First-principles data

According to PET-OMAD-S (machine-learned potential), Pb2SnSe3 (Cmmm) has a unit cell volume (24 atoms) of 666.5 Å³. According to PET-OMAD-S (machine-learned potential), TiRuCN (R3m) has a unit cell volume (hexagonal axes) of 117.5 Å³, a number of formula units Z of 3 and a volume per atom of 9.793 Å³. At the r²SCAN+D3(BJ) level, Bi6Se4S2Te3 (Cm) shows a unit cell volume of 906.5 Å³ and a number of atoms in the cell of 30. According to hybrid DFT (HSE06), Pt5Cu (P-62m) has a unit cell volume (Z = 1) of 88.65 Å³. At the DFT (PBE) level, Ag3NO4 (P-43n) shows a unit cell volume (Z = 2) of 208.6 Å³. At the DFT (r2SCAN) level, LaCu2Sb2 (P4/nmm) shows a unit cell volume (10 atoms) of 219.5 Å³ and a volume per atom of 21.95 Å³. According to DFT (r2SCAN), Fe9Al3S16 (P-4m2) has a unit cell volume of 503.4 Å³ and a number of atoms in the cell of 28. At the r²SCAN+rVV10 level, Ge (P222) shows a unit cell volume of 511.7 Å³ and a number of atoms in the cell of 22. At the r²SCAN+U level, Cu2MoO5 (I41/a) shows a unit cell volume (Z = 4) of 377.0 Å³ and a volume per atom of 11.78 Å³. According to DFT-LDA, BSe (boron monoselenide) (P63/mmc) has a unit cell volume of 50.62 Å³, a number of formula units Z of 2 and a volume per atom of 12.65 Å³. According to DFT (r2SCAN), CdAl2SiP4 (I-42m) has a unit cell volume (Z = 2) of 333.6 Å³ and a volume per atom of 20.85 Å³. According to OFR2, CsCl-type VRu has a unit cell volume (2 atoms) of 26.41 Å³. According to DFT (PBEsol), Mg8Au3Sn2 (Cmmm) has a unit cell volume of 573.6 Å³, a number of formula units Z of 2 and a volume per atom of 22.06 Å³. At the hybrid DFT (HSE06) level, TiN (Pm-3m) shows a unit cell volume of 68.92 Å³ and a number of formula units Z of 3. According to DFT (r2SCAN), TiVGe (Pmm2) has a unit cell volume (6 atoms) of 89.89 Å³. At the PET-OMat-S (machine-learned potential) level, Sr4Ir4CdInSi2 (I4mm) shows a unit cell volume (24 atoms) of 591.1 Å³ and a volume per atom of 24.63 Å³. At the DFT (r2SCAN) level, Ce15B8N25 (R-3c) shows a unit cell volume (hexagonal axes, Z = 6) of 3666 Å³ and a volume per atom of 12.73 Å³. At the DFT (r2SCAN) level, CuZrTe2 (Pm) shows a unit cell volume (8 atoms) of 204.6 Å³. According to PET-OMat-S (machine-learned potential), CsCl-type nickel monosilicide has a unit cell volume (2 atoms) of 22.49 Å³. According to r²SCAN+U, HfWO4 (P-1) has a unit cell volume of 162.4 Å³ and a number of formula units Z of 2. At the DFT (r2SCAN) level, CePr5N6 (C2/m) shows a unit cell volume of 416.2 Å³ and a number of atoms in the cell of 24. According to DFT (r2SCAN), Pd6AgHg5 (P2/m) has a unit cell volume of 206.8 Å³ and a number of atoms in the cell of 12. According to DFT (r2SCAN), Sc2W2AlC2N (P63/mmc) has a unit cell volume of 210.6 Å³ and a number of atoms in the cell of 16. According to DFT (PBEsol), CaPd3B (P4mm) has a unit cell volume of 76.09 Å³ and a number of formula units Z of 1.